Calculated properties

r2SCAN with HSE06 band edges run on MgHfN₂ (space group I4₁/amd), aluminum at the hafnium position, growth conditions giving the lowest defect formation energy finished: defect formation energy E^f for a mid-gap Fermi level = 1.87 eV
r2SCAN with HSE06 band edges run on KAsF6 (space group R-3m), S on F's site, in the growth that favours it most (remark: further charges may be stable) finished: defect formation energy E^f for a mid-gap Fermi level = 2.21 eV
r2SCAN+rVV10 with HSE06 band edges run on Hg₂Cd₃SeS₄ (space group I4̄m2), selenium vacancy, growth conditions giving the lowest defect formation energy (remark: further charges may be stable) finished: defect formation energy E^f for a mid-gap Fermi level = 0.73 eV
r2SCAN with HSE06 band edges run on wurtzite-stannite Cu₂ZnSnS₄, antimony at the tin position, growth conditions giving the lowest defect formation energy finished: defect formation energy E^f for a mid-gap Fermi level = 0.94 eV
r2SCAN+rVV10 with HSE06 band edges run on HgGa4As4Se (space group R3m), Ga on Hg's site, in the growth that favours it most finished: defect formation energy E^f for a mid-gap Fermi level = -0.04 eV
r2SCAN+rVV10 with HSE06 band edges run on SrCuSb (space group P6₃/mmc), interstitial strontium, growth conditions giving the lowest defect formation energy (remark: further charges may be stable) finished: defect formation energy E^f for a mid-gap Fermi level = 5.06 eV
r2SCAN with HSE06 band edges run on BaZn₂O₃ (space group Immm), zinc-on-barium antisite defect, growth conditions giving the lowest defect formation energy (remark: further charges may be stable) finished: defect formation energy E^f for a mid-gap Fermi level = 1.93 eV
r2SCAN with HSE06 band edges run on CuBSe2 (space group Pna21), B vacancy, in the growth that favours it most finished: defect formation energy E^f for a mid-gap Fermi level = -0.27 eV
r2SCAN with HSE06 band edges run on BaRh₂Ge₄S₆ (space group Pbca), selenium at the sulfur position, Wyckoff 8c, x = 0.13, y = 0.22, z = 0.88, in the chemical potential limit that most favors the defect finished: defect formation energy E^f for a mid-gap Fermi level = 0.09 eV
r2SCAN with HSE06 band edges run on Ga3AlN4 (space group Pm), N vacancy, site 1a at 0.88 0 0.67, in the growth that favours it most (remark: further charges may be stable) finished: defect formation energy E^f for a mid-gap Fermi level = 1.44 eV
r2SCAN with HSE06 band edges run on rhombohedral AlF₃, interstitial lithium, growth conditions giving the lowest defect formation energy (remark: further charges may be stable) finished: defect formation energy E^f for a mid-gap Fermi level = -1.13 eV
r2SCAN with HSE06 band edges run on SrCuAs (space group P6₃/mmc), interstitial copper, growth conditions giving the lowest defect formation energy finished: defect formation energy E^f for a mid-gap Fermi level = 2.57 eV
r2SCAN with HSE06 band edges run on ZnSeO₃ (space group Pnma), cobalt at the zinc position, growth conditions giving the lowest defect formation energy finished: defect formation energy E^f for a mid-gap Fermi level = 0.46 eV
r2SCAN+rVV10 with HSE06 band edges run on PrErH₂Cl₄ (space group P6̄m2), erbium vacancy, reservoirs: phases into which the host would decompose (remark: further charges may be stable) finished: defect formation energy E^f for a mid-gap Fermi level = 4.58 eV
r2SCAN with HSE06 band edges run on 2H-CuInO₂ (space group P6₃/mmc), chlorine at the oxygen position, growth conditions giving the lowest defect formation energy (remark: further charges may be stable) finished: defect formation energy E^f for a mid-gap Fermi level = 1.87 eV
r2SCAN with HSE06 band edges run on chalcopyrite BeSiN2 (space group I-42d), Li on Be's site, in the growth that favours it most (remark: further charges may be stable) finished: defect formation energy E^f for a mid-gap Fermi level = 1.63 eV
r2SCAN with HSE06 band edges run on baddeleyite (ZrO₂), tantalum at the zirconium position, growth conditions giving the lowest defect formation energy (remark: further charges may be stable) finished: defect formation energy E^f for a mid-gap Fermi level = -1.17 eV
r2SCAN with HSE06 band edges run on CaIn₂F₈ (space group C2/m), indium-on-calcium antisite defect, growth conditions giving the lowest defect formation energy finished: defect formation energy E^f for a mid-gap Fermi level = -1.74 eV
r2SCAN with HSE06 band edges run on ZnSn2O5 (space group Cmcm), F on O's site, site 8f at 0 0.05 0.11, in the growth that favours it most finished: defect formation energy E^f for a mid-gap Fermi level = -1.07 eV
r2SCAN with HSE06 band edges run on Ba₂Si₃O₈ (space group P2₁), fluorine at the oxygen position, 2a (0.15, 0.36, 0.35), allowed μi giving the lowest defect ΔHf finished: defect formation energy E^f for a mid-gap Fermi level = 1.62 eV
r2SCAN with HSE06 band edges run on β-ZnP₂, carbon at the phosphorus position, Wyckoff position 4e (0.08, 0.74, 0.89), at the chemical potential limit most favorable to the defect finished: defect formation energy E^f for a mid-gap Fermi level = 1.54 eV
r2SCAN with HSE06 band edges run on Zn3BeO4 (space group Pmn21), Be vacancy, in the growth that favours it most finished: defect formation energy E^f for a mid-gap Fermi level = 3.98 eV
r2SCAN with HSE06 band edges run on Zn₂Ge₂As₃P (space group C2), cerium at the zinc position, growth conditions giving the lowest defect formation energy finished: defect formation energy E^f for a mid-gap Fermi level = 2.97 eV
r2SCAN with HSE06 band edges run on ZnSnF₆ (space group R3̄), interstitial fluorine, growth conditions giving the lowest defect formation energy finished: defect formation energy E^f for a mid-gap Fermi level = 1.54 eV